crystal, symmetry, theory, lowest optical phonon at the zone centre (negative if imaginary) [cm⁻¹]
WAg3, Pmmm, EAM (force field), 50.08